Computed values

According to r2SCAN meta-GGA, orthorhombic Hf$_{2}$RuIr in #63 has a Hf–Ir nearest-neighbor distance of 2.70 Å and a Hf–Ru nearest-neighbor distance of 2.75 Å. At the r²SCAN+rVV10 level, Cs3HClF in P21/m shows a Cs–F nearest-neighbor distance of 2.75 Å, a Cs–H nearest-neighbor distance of 2.97 Å and a Cs–Cl nearest-neighbor distance of 3.47 Å. At the r2SCAN meta-GGA level, hexagonal BaNi$_{3}$Al$_{2}$ in #191 shows a Ni–Al nearest-neighbor distance of 2.46 Å and a Ba–Al nearest-neighbor distance of 3.20 Å. At the r²SCAN+rVV10 level, Eu2AtBr3 in P63mc shows a Eu–Br nearest-neighbor distance of 3.01 Å and a Eu–At nearest-neighbor distance of 3.32 Å. According to r2SCAN meta-GGA, NiAs-type barium monoxide has a Ba–O nearest-neighbor distance of 2.74 Å. At the r²SCAN+rVV10 level, RbNa3Ag2As2 in Pm shows an Ag–As nearest-neighbor distance of 2.53 Å, a Na–As nearest-neighbor distance of 3.01 Å, a d$_{NN}$(Na–Na) of 3.16 Å and a Rb–As nearest-neighbor distance of 3.29 Å. According to r2SCAN meta-GGA, tetragonal Zn$_{4}$AsNCl$_{2}$ in #82 has a Zn–N nearest-neighbor distance of 1.91 Å, a Zn–As nearest-neighbor distance of 2.33 Å and a Zn–Cl nearest-neighbor distance of 2.60 Å. According to r²SCAN+rVV10, Rb2Sc2As2O in I4/mmm has a Sc–O nearest-neighbor distance of 2.19 Å, a Sc–As nearest-neighbor distance of 2.82 Å and a Rb–O nearest-neighbor distance of 3.20 Å. According to r2SCAN meta-GGA, rhombohedral K$_{4}$Rh$_{3}$IrO$_{8}$ in #166 has a Rh–O nearest-neighbor distance of 2.08 Å, an Ir–O nearest-neighbor distance of 2.09 Å and a K–O nearest-neighbor distance of 2.63 Å. According to r2SCAN meta-GGA, hexagonal Hf$_{4}$SnSiC$_{2}$ in #187 has a Hf–C nearest-neighbor distance of 2.27 Å, a Hf–Si nearest-neighbor distance of 2.80 Å and a Hf–Sn nearest-neighbor distance of 3.06 Å. According to r2SCAN meta-GGA, tetragonal Ti$_{2}$MnSi$_{2}$ in #127 has a d$_{NN}$(Si–Si) of 2.35 Å, a Mn–Si nearest-neighbor distance of 2.49 Å and a Ti–Si nearest-neighbor distance of 2.53 Å. At the r²SCAN+rVV10 level, trigonal SrScInBr$_{6}$ in #163 shows a Sc–Br nearest-neighbor distance of 2.66 Å, a Sr–Br nearest-neighbor distance of 3.03 Å and an In–Br nearest-neighbor distance of 3.23 Å. According to r2SCAN meta-GGA, elpasolite Cs$_{2}$KCuF$_{6}$ has a Cu–F nearest-neighbor distance of 1.90 Å, a K–F nearest-neighbor distance of 2.57 Å and a Cs–F nearest-neighbor distance of 3.18 Å. According to r²SCAN+rVV10, PdV2S6 in C2/m has a Pd–S nearest-neighbor distance of 2.33 Å and a V–S nearest-neighbor distance of 2.35 Å. At the r²SCAN+rVV10 level, monoclinic Tl$_{3}$Pu$_{2}$HfS$_{6}$ in #12 shows a Hf–S nearest-neighbor distance of 2.57 Å, a Pu–S nearest-neighbor distance of 2.79 Å and a Tl–S nearest-neighbor distance of 3.16 Å. At the r²SCAN+rVV10 level, Pb2PaCl8 in C2/m shows a Pb–Cl nearest-neighbor distance of 2.60 Å and a Pa–Cl nearest-neighbor distance of 2.65 Å. At the r²SCAN+rVV10 level, Rb5K3H8 in R-3m shows a K–H nearest-neighbor distance of 2.86 Å and a Rb–H nearest-neighbor distance of 2.91 Å. At the r2SCAN meta-GGA level, hexagonal Sc$_{3}$Rh$_{3}$GeAs$_{2}$ in #189 shows a Rh–Ge nearest-neighbor distance of 2.52 Å, a Rh–As nearest-neighbor distance of 2.56 Å and a Sc–As nearest-neighbor distance of 2.77 Å. At the r2SCAN meta-GGA level, orthorhombic Sc$_{3}$Pt$_{4}$Sn$_{4}$ in #71 shows a Pt–Sn nearest-neighbor distance of 2.62 Å and a Sc–Sn nearest-neighbor distance of 3.03 Å. According to r2SCAN meta-GGA, orthorhombic Cr$_{2}$IrB$_{2}$ in #58 has a d$_{NN}$(B–B) of 1.77 Å, an Ir–B nearest-neighbor distance of 2.12 Å and a Cr–B nearest-neighbor distance of 2.25 Å. According to r2SCAN meta-GGA, Pb2CdUO8 in Cmmm has a U–O nearest-neighbor distance of 2.03 Å, a Pb–O nearest-neighbor distance of 2.14 Å and a Cd–O nearest-neighbor distance of 2.23 Å. At the r²SCAN+rVV10 level, trigonal CsAu$_{3}$S$_{2}$ in #164 shows an Au–S nearest-neighbor distance of 2.33 Å and a Cs–S nearest-neighbor distance of 3.73 Å. According to r2SCAN meta-GGA, tetragonal LaPtAl$_{2}$Si in #107 has a Pt–Si nearest-neighbor distance of 2.41 Å, a Pt–Al nearest-neighbor distance of 2.47 Å and a La–Si nearest-neighbor distance of 3.14 Å. At the r²SCAN+rVV10 level, Rb2TaBr6 in Fm-3m shows a Ta–Br nearest-neighbor distance of 2.57 Å and a Rb–Br nearest-neighbor distance of 3.71 Å. According to r2SCAN meta-GGA, hexagonal ScFe$_{6}$Ge$_{6}$ in #191 has a Fe–Ge nearest-neighbor distance of 2.49 Å, a d$_{NN}$(Ge–Ge) of 2.57 Å and a Sc–Ge nearest-neighbor distance of 2.77 Å. At the r2SCAN meta-GGA level, tetragonal CrCoIr$_{6}$ in #123 shows a Co–Ir nearest-neighbor distance of 2.68 Å, a d$_{NN}$(Ir–Ir) of 2.68 Å and a Cr–Ir nearest-neighbor distance of 2.69 Å. According to r2SCAN meta-GGA, tetragonal Ti$_{2}$NbRu in #123 has a Ti–Ru nearest-neighbor distance of 2.65 Å and a Ti–Nb nearest-neighbor distance of 2.86 Å. At the r2SCAN meta-GGA level, orthorhombic CuAuAl$_{2}$ in #25 shows a Cu–Al nearest-neighbor distance of 2.54 Å and an Au–Al nearest-neighbor distance of 2.57 Å. According to r2SCAN meta-GGA, hexagonal SmPdZn in #189 has a Pd–Zn nearest-neighbor distance of 2.65 Å and a Sm–Pd nearest-neighbor distance of 2.96 Å. At the r2SCAN meta-GGA level, anticotunnite disodium sulfide shows a Na–S nearest-neighbor distance of 2.73 Å. According to r2SCAN meta-GGA, NbPtCuZn in F-43m has a Nb–Cu nearest-neighbor distance of 2.67 Å, a Nb–Pt nearest-neighbor distance of 2.67 Å and a Pt–Zn nearest-neighbor distance of 2.67 Å. At the r2SCAN meta-GGA level, tetragonal Ru$_{4}$CuAl$_{5}$ in #123 shows a Ru–Al nearest-neighbor distance of 2.50 Å and a Cu–Al nearest-neighbor distance of 2.61 Å.